DFT results

[r²SCAN] Ca4Ta6O19 [I23]: energy above the convex hull = 117 meV per atom, cohesive energy per atom = 6.98 eV per atom, theoretical density = 6.49 g/cm³, energy of formation including the spin-orbit interaction = -3.185 eV per atom
[r²SCAN] Ba2Cr2OSe2F2 [I4/mmm]: Bader partial charge averaged over Ba sites = 1.58 e, Bader partial charge averaged over Cr sites = 1.25 e, Bader partial charge averaged over O sites = -1.38 e, Bader partial charge averaged over Se sites = -1.29 e, Bader partial charge averaged over F sites = -0.85 e
[evGW0@r2SCAN] chalcopyrite CuGaTe2 [I-42d]: calculated bandgap = 1.23 eV; vs experiment: band gap 1.24 eV (chalcopyrite)
[r²SCAN] Mg3Pt12Sn [P4/mmm]: ρ × λ (worst axis) = 16.8 ×10⁻¹⁶ Ω m²
[r2SCAN+rVV10] a-Si0.68Mg0.26B0.06OxNy (N/(N+O) = 0.45) (remark: a learned potential made the glass): mean Born effective charge (BEC) on boron atoms = 1.95 e, mean Born effective charge (BEC) on magnesium atoms = 2.07 e, mean Born effective charge (BEC) on nitrogen atoms = -2.17 e, mean Born effective charge (BEC) on oxygen atoms = -1.84 e, mean Born effective charge (BEC) on silicon atoms = 3.13 e
[SevenNet-l3i5 (machine-learned potential)] SrLa2SnO6 [R-3]: atomic volume = 16.2 Å³/atom
[PBEsol] CeNi [Cmcm], +0.5% [010] uniaxial strain: density of electronic states g(E) within roughly 0.2 eV on either side of the Fermi level = 2.178 states/eV per atom, mean Fermi velocity ⟨v_F⟩ = 1.642 10⁵ m/s, strain energy = 0.020 meV per atom, σ_uniaxial (tensile > 0) = 0.148 GPa
[r2SCAN+rVV10] Cmcm YGe3(010) on Fm-3m La(110): closest atomic contact across the interface = 2.94 Å, contact potential across the interface = 2.22 eV
[r²SCAN] Ni2InSi [P6_3/mmc]: bare intraband plasma frequency ħω_p = 5.53 eV, unscreened plasma energy (minimum over polarisation directions) = 4.07 eV, lowest volume plasmon energy E_p = 15.82 eV, −Re(ε)/Im(ε) at a wavelength of 633 nm = 0.16, percentage of solar radiation absorbed by an opaque slab = 43 %, luminous transmittance of a 10 nm thick film = 32 %
[r²SCAN] Ca3Ni2Ge4 [C2/m]: perceptual lightness L* = 72, CIELAB a* = 1, CIE b* = 4, chroma (C*_ab) = 5
[r2SCAN+U] Cu2CoSiO5 [C2/m]: energy above the convex hull = 37 meV per atom, theoretical density = 4.75 g/cm³
[r²SCAN] Sr2NiAgP2 [P-6m2]: ρ × λ (worst axis) = 621 ×10⁻¹⁶ Ω m²